Calculated properties

| Compound | Space group | Theory | Result |
|---|---|---|---|
| Bi3 Cd3 Ga3 S2 Se1 | Cm | PET-OMat-S (machine-learned potential) | unit cell volume (24 atoms) 735.9 Å³ |
| B4 Ga1 Nb2 Ta1 | P-6m2 | DFT-r2SCAN | unit cell volume 89.84 Å³; number of atoms in the cell 8 |
| diamond cubic Si | Fd-3m | DFT-r2SCAN | unit cell volume (8 atoms) 161.8 Å³; volume per atom 20.23 Å³ |
| VCo3 | Pm-3m | DFT-PBEsol | unit cell volume 41.56 Å³; number of formula units Z 1 |
| CrMoF7 | Cmcm | r2SCAN+U+rVV10 | unit cell volume (36 atoms) 522.4 Å³ |
| Gd1 Ni9 Zn2 | R-3m | PBE+U | unit cell volume (hexagonal axes, 36 atoms) 466.2 Å³; volume per atom 12.95 Å³ |
| corundum-type Mg<sub>4</sub>Ta<sub>2</sub>O<sub>9</sub> | - | vdW-DF-cx | unit cell volume (30 atoms) 326.1 Å³ |
| Pt1 Rh2 Sc1 | P4/mmm | DFT-HSE06 | unit cell volume (4 atoms) 59.81 Å³ |